{"compound": "SnMg₃", "space_group": "No. 194", "method": "r2SCAN meta-GGA", "bulk modulus B0 [GPa]": 47}
{"compound": "Pd₉Zr₂Hf", "space_group": "No. 123", "method": "r2SCAN meta-GGA", "bulk modulus B0 [GPa]": 190}
{"compound": "Pd3P2Se6S2", "space_group": "P-3m1", "method": "r2SCAN+rVV10", "bulk modulus B0 [GPa]": 18}
{"compound": "Ga₂Zn₄Zr₃", "space_group": "No. 12", "method": "r2SCAN meta-GGA", "bulk modulus B0 [GPa]": 120}
{"compound": "Ti₂TeS₆", "space_group": "No. 12", "method": "r2SCAN+rVV10", "bulk modulus B0 [GPa]": 37}
{"compound": "Ga₂InPd", "space_group": "No. 63", "method": "r2SCAN meta-GGA", "bulk modulus B0 [GPa]": 92}
{"compound": "In₁₂PdLa₄", "space_group": "No. 229", "method": "r2SCAN meta-GGA", "bulk modulus B0 [GPa]": 62}
{"compound": "Sc2Pt3Si5", "space_group": "Cmc21", "method": "r2SCAN meta-GGA", "bulk modulus B0 [GPa]": 156}
{"compound": "Sr₆Te₅", "space_group": "No. 12", "method": "r2SCAN+rVV10", "bulk modulus B0 [GPa]": 31}
{"compound": "AcSBr", "space_group": "P21/c", "method": "r2SCAN+rVV10", "bulk modulus B0 [GPa]": 34}
{"compound": "Sn₆PrLa", "space_group": "No. 225", "method": "r2SCAN meta-GGA", "bulk modulus B0 [GPa]": 60}
{"compound": "La2Rh4As3P", "space_group": "P-4m2", "method": "r2SCAN meta-GGA", "bulk modulus B0 [GPa]": 137}
{"compound": "Al₂ZnGeN₄", "space_group": "No. 121", "method": "r2SCAN meta-GGA", "bulk modulus B0 [GPa]": 200}
{"compound": "SnAgAsS₄", "space_group": "No. 74", "method": "r2SCAN meta-GGA", "bulk modulus B0 [GPa]": 69}
{"compound": "Ti₂HfP", "space_group": "No. 63", "method": "r2SCAN meta-GGA", "bulk modulus B0 [GPa]": 152}
{"compound": "turquoise (CuAl₆(PO₄)₄(OH)₈·4H₂O)", "method": "r2SCAN meta-GGA", "bulk modulus B0 [GPa]": 86}
{"compound": "Ag₃Ir₄W", "space_group": "No. 139", "method": "DFT (PBEsol)", "bulk modulus B0 [GPa]": 243}
{"compound": "RuAg₂SrF₈", "space_group": "No. 10", "method": "r2SCAN meta-GGA", "bulk modulus B0 [GPa]": 48}
{"compound": "SrCaO2", "space_group": "I41/amd", "method": "DFT (PBEsol)", "bulk modulus B0 [GPa]": 103}
{"compound": "LaPd4Zn", "space_group": "F-43m", "method": "SevenNet-0 (machine-learned potential)", "bulk modulus B0 [GPa]": 125}
{"compound": "stannite-type ZnCu₂SiTe₄", "method": "r2SCAN+rVV10", "bulk modulus B0 [GPa]": 60}
{"compound": "Al₅IrSc₆", "space_group": "No. 65", "method": "r2SCAN meta-GGA", "bulk modulus B0 [GPa]": 92}
{"compound": "Ga₂Sr₃Si₂", "space_group": "No. 71", "method": "r2SCAN meta-GGA", "bulk modulus B0 [GPa]": 47}
{"compound": "In₄GeS₃", "space_group": "No. 139", "method": "r2SCAN meta-GGA", "bulk modulus B0 [GPa]": 67}
{"compound": "ZrNi6Ge6", "space_group": "P6/mmm", "method": "r2SCAN meta-GGA", "bulk modulus B0 [GPa]": 166}
{"compound": "Pd₃PtSr₂", "space_group": "No. 166", "method": "PET-MAD-S 1.6 (machine-learned potential)", "bulk modulus B0 [GPa]": 92}
{"compound": "C₅H₈O₅", "space_group": "No. 5", "method": "r2SCAN+rVV10", "bulk modulus B0 [GPa]": 16}
{"compound": "Sn₂Li₂YCa", "space_group": "No. 164", "method": "DFT (PBEsol)", "bulk modulus B0 [GPa]": 42}
{"compound": "Rh₂CoFe₅", "space_group": "No. 139", "method": "r2SCAN meta-GGA", "bulk modulus B0 [GPa]": 206}
{"compound": "Sb₂Se₂S", "space_group": "No. 160", "method": "rev-vdW-DF2", "bulk modulus B0 [GPa]": 38}
{"compound": "TiAsTe", "space_group": "Immm", "method": "r2SCAN meta-GGA", "bulk modulus B0 [GPa]": 87}
{"compound": "RuNiSe₄", "space_group": "No. 14", "method": "r2SCAN meta-GGA", "bulk modulus B0 [GPa]": 106}